Calculated properties

MoPt12Ga3 in P4/mmm was studied in DFT-r2SCAN, where its mean Bader charge (Mo) equals 1.31 e, its mean Bader charge (Pt) equals -0.35 e and its mean Bader charge (Ga) equals 0.97 e.
Al3PdCa2 in R-3m, No. 166 was studied in DFT-r2SCAN, where its mean Bader charge (Ca) equals 1.30 e, its mean Bader charge (Pd) equals -1.88 e and its mean Bader charge (Al) equals -0.24 e.